Within PET-OMat-S (machine-learned potential), Cs2AgIrCl6 (space group P-3m1) is found to have an E_f of -1.30 eV per atom.
Cd2Hg3ZnS6 (space group Cm) was studied in GGA-PBEsol, where its E_f equals -0.45 eV per atom.
Within r²SCAN, LaAlNpO6 (space group P-31c, no. 163) is found to have an E_f of -3.31 eV per atom.
TaMoRu3Co3 (space group P4mm, no. 99) was studied in HSE, where its E_f equals 0.15 eV per atom.
BaMgIn11 (space group C2/m, no. 12) was studied in r²SCAN, where its E_f equals -0.17 eV per atom.
Within GGA-PBE, corundum-type V2O3 (space group R-3c, no. 167) is found to have an E_f of -2.28 eV per atom. In experiments on it, the formation enthalpy is -1219.4 kJ/mol (298 K).
Ba2Sr3O5 (space group R-3m, no. 166) was studied in r²SCAN, where its E_f equals -2.88 eV per atom.
Within r²SCAN, Zr4N3 (space group Pm-3m, no. 221) is found to have an E_f of -1.63 eV per atom.
TiS3 (space group P2_1/m, no. 11) was studied in r2SCAN+rVV10, where its E_f equals -1.16 eV per atom.
Sr2HgP2 (space group I4/mmm, no. 139) was studied in r²SCAN, where its E_f equals -0.98 eV per atom.
Ti3TaCN3 (space group P4/mmm, no. 123) was studied in optB88-vdW (remark: doubtful: it includes the strain energy of another functional's geometry), where its E_f equals -1.59 eV per atom.
NdI2Br (space group C2/m) was studied in r2SCAN+rVV10, where its E_f equals -1.77 eV per atom.